Computed values

At the SevenNet-0 (machine-learned potential) level, ScTiNi (P-62m, no. 189) shows a unit cell volume (Z = 3) of 151.9 Å³ and a volume per atom of 16.88 Å³.
At the r2SCAN level, Mg₂AlSi₂ (Immm, no. 71) shows a unit cell volume (Z = 2) of 179.5 Å³.